Calculated properties

HSE06+D3 gives C6H17PN2O5 (P-1, No. 2) a cell volume V (62 atoms) of 485.2 Å³ and a volume per atom of 7.826 Å³.